With r²SCAN+rVV10, we obtain for AlCsTe$_{2}$ (space group #119) a heat of formation of -0.9 eV/atom.